First-principles data

Q: What does hybrid DFT (HSE06) give for a Li(Sr) center in hexagonal Sr4Nb2O9 (space group P63/m, hexagonal) (Wyckoff 4f, x = 1/3, y = 2/3, z = 0.14)?
A: The (-/+) charge transition level above the VBM is 1.27 eV and the (-/+) charge transition level below the CBM is 4.15 eV.

Q: What does DFT (PBEsol) give for monoclinic ordered Sr2Cd0.5Hg0.5As2 (space group Cm, monoclinic) (+0.5% biaxial strain parallel to (001))?
A: The lowest Γ-point phonon frequency excluding acoustic modes (imaginary reported as negative) is 50.09 cm-1.

Q: What does DFT (r2SCAN) give for monoclinic MgAg6Ga2 (space group C2/m, monoclinic)?
A: The bulk modulus K is 90 GPa.

Task: estimate the DFT (r2SCAN) result for trigonal Rb2YScS4 (space group P-3m1, trigonal).
Answer: harmonic average of the effective mass of holes over crystal directions 0.680 m_0

Q: What does r²SCAN+U give for orthorhombic AgNiF3 (space group Pnma, orthorhombic)?
A: The mean onsite force constant of the silver atoms is 56 N/m, the mean onsite force constant of the nickel atoms is 224 N/m and the mean onsite force constant of the fluorine atoms is 98 N/m.

Task: estimate the r²SCAN+rVV10 with HSE06 band edges result for a cubic SrTe (100)/cubic Mg2Sn (110) junction.
Answer: VBO (SrTe relative to Mg2Sn) -2.00 eV and CBO (SrTe relative to Mg2Sn) 0.160 eV

Task: estimate the DFT (r2SCAN) result for monoclinic Zr2TiN2 (space group C2/m, monoclinic).
Answer: particle elongation (Gibbs–Wulff construction) 1.1, flatness of the crystal's equilibrium form 1.01, area fraction of the dominant facet family in the Wulff shape 32 %, area-averaged γ of the equilibrium crystal shape (ECS) 1.83 J/m^2, formation energy of a 5-nanometer particle -1.419 eV/atom and equilibrium crystal shape (ECS) sphericity Ψ 0.85

Task: estimate the DFT (r2SCAN) result for hexagonal Sr6GaN5 (space group P63/mcm, hexagonal).
Answer: bulk modulus K 67 GPa

Q: What does perturbation theory (r²SCAN) give for tetragonal Li2HgSiTe4 (space group I-42m, tetragonal)?
A: The ε_inf specified in the AMSET settings is 7.7.

Task: estimate the DFT (r2SCAN) result for tetragonal SrAgSi (space group I-4m2, tetragonal).
Answer: D(E_F) 0.74 per eV per atom

Q: What does DFT (r2SCAN) give for tetragonal BaLaZn2 (space group P4/mmm, tetragonal)?
A: The ħω_p is 4.04 eV, the √⟨v_F²⟩ is 5.58 ×10⁵ m/s, the interconnect figure of merit ρλ is 17.5 ×10⁻¹⁶ Ω m², the ħω_p,min is 3.20 eV, the ħω_p (max) is 4.40 eV and the product of bulk resistivity and mean free path (ρ_0λ) along the optimal axis is 15.0 ×10⁻¹⁶ Ω m².

Q: What does DFT (r2SCAN) give for ScAlWO6 (space group P-31c)?
A: The electron density-of-states effective mass is 3.3 m_0, the effective density of states for electrons at T = 300 K is 1.5e+20 per cm³, the energy offset of the second conduction band from the first is 0.16 eV, the effective mass of holes is 2.7 m_0, the hole DOS effective mass is 8.9 m_0 and the hole effective density of states (Nv) at 300 K is 6.6e+20 per cm³.

Q: What does r²SCAN+U+rVV10 give for monoclinic CdFe2Br8 (space group C2/m, monoclinic)?
A: The bulk modulus K is 12 GPa.

Task: estimate the DFT (r2SCAN) result for orthorhombic PbHg3Te4 (space group Amm2, orthorhombic) (Amm2-type ordering).
Answer: D(E) averaged from about 0.4 eV below to about 0.4 eV above E_F 0.218 states/eV per atom

Task: estimate the r²SCAN+rVV10 result for trigonal TmInSnCl6 (space group P312, trigonal) (remark: 4f levels left out).
Answer: computed lowest direct bandgap 3.53 eV, computed electronic band gap E_g with SOC included 3.39 eV and computed spin-orbit-corrected direct band-gap energy 3.47 eV

Q: What does DFT (r2SCAN) give for tetragonal Ce5Tl3 (space group I4/mcm, tetragonal)?
A: The hull distance is 0.0 meV atom⁻¹, the cohesion energy is 3.63 eV/atom, the D_calc is 8.72 g/cm3 and the formation enthalpy with spin-orbit coupling is -0.415 eV/atom.

Task: estimate the PET-MAD-S 1.6 (machine-learned potential) result for monoclinic Mg8Pt4Pd2ZnAu (space group P2/m, monoclinic) (remark: without LO-TO splitting).
Answer: highest phonon wavenumber at q = 0 (without LO–TO splitting) 314 cm-1

Task: estimate the r²SCAN+D4 result for CdI2-type HfTe2.
Answer: interlayer slip barrier per unit area 2.29 meV/Å^2 and sliding energy barrier (higher value if there are two interlayer gaps) 2.29 meV/Å^2

Task: estimate the DFT (r2SCAN) result for KSnSe2S (space group P-1).
Answer: m_e* 0.60 m_0

Q: What does r²SCAN+rVV10 give for SbSeS5 (space group P1)?
A: The hole DOS effective mass is 6.1 m_0, the hole effective density of states (Nv) at 300 K is 3.8e+20 per cm³ and the energy separation between the two highest valence bands is 0.07 eV.

Task: estimate the r²SCAN+rVV10 result for monoclinic Sr2CaIn2Bi4 (space group C2/m, monoclinic) (remark: metallic, and in good metals electrons carry most of the heat).
Answer: K/G 2.58, longitudinal speed of sound 2.39 km s⁻¹, transverse elastic wave velocity v_t 1.21 km s⁻¹, Debye sound velocity v_D 1.35 km s⁻¹, Debye characteristic temperature 126 K and κ_min 0.26 W/m-K

Q: What does DFT (r2SCAN) give for orthorhombic Tb3WB7 (space group Cmcm, orthorhombic)?
A: The formation enthalpy is -0.63 eV/atom.

Task: estimate the r²SCAN+rVV10 result for a film of cubic ZrN (100) on tetragonal TeO2 (101) (remark: this method failed a lab check: work of separation).
Answer: ideal work of separation (W_sep) 2.29 J/m^2

Task: estimate the DFT (r2SCAN) result for tetragonal Y2ScAuC (space group P4/mmm, tetragonal).
Answer: zz component of the Y electric-field-gradient tensor in its principal axis system -21.3 ×10²¹ V/m², η_Q(Y) 0.09, zz component of the Sc electric-field-gradient tensor in its principal axis system -15.8 ×10²¹ V/m², η_Q(Sc) 0.00, Sc quadrupolar coupling magnitude 84.3 MHz and highest-frequency Sc NQR line 18.1 MHz

Task: estimate the DFT (r2SCAN) result for ScMo2AlC2 MAX phase.
Answer: volume-specific absorption cross-section σ_abs/V of a small sphere in H₂O (400–700 nm) 11 μm²/μm³ and volume-specific absorption cross-section σ_abs/V of a small sphere in H₂O (700–1350 nm) 5.9 μm²/μm³

Q: What does DFT (r2SCAN) give for HfNiSi2 (space group Immm)?
A: The ħω_p is 2.63 eV, the √⟨v_F²⟩ is 2.87 ×10⁵ m/s, the interconnect figure of merit ρλ is 22.3 ×10⁻¹⁶ Ω m², the ħω_p,min is 2.40 eV, the ħω_p (max) is 2.90 eV and the product of bulk resistivity and mean free path (ρ_0λ) along the optimal axis is 18.3 ×10⁻¹⁶ Ω m².

Q: What does DFT (r2SCAN) give for orthorhombic PdRhTe (space group Pnma, orthorhombic)?
A: The formation enthalpy is -0.30 eV/atom.

Q: What does r²SCAN+U give for triclinic Ca4Y2Al7Cr2SiO24 (space group P1, triclinic)?
A: The hull distance is 49 meV atom⁻¹ and the D_calc is 3.98 g/cm3.

Q: What does DFT (r2SCAN) give for tetragonal LaTeS (space group P4/nmm, tetragonal)?
A: The elastic shear modulus is 31 GPa and the elastic modulus is 80 GPa.

Task: estimate the DFT (r2SCAN) result for monoclinic K3NpO4(OH)2·2H2O(001) surface (space group P21/c, monoclinic) (O2H termination above H).
Answer: surface energy γ 0.46 J/m^2

Q: What does DFT (r2SCAN) give for tetragonal LaNiAuSn2 (space group P4/nmm, tetragonal)?
A: The elastic constant C11 is 153 GPa, the elastic constant C12 is 50.6 GPa, the elastic constant C13 is 82.6 GPa, the elastic constant C33 is 139 GPa, the elastic constant C44 is 36.6 GPa and the elastic constant C66 is 34.0 GPa.

Task: estimate the DFT (r2SCAN) result for tetragonal BaIrPdGe2 (space group I-4m2, tetragonal).
Answer: computed band gap E_g 0.00 eV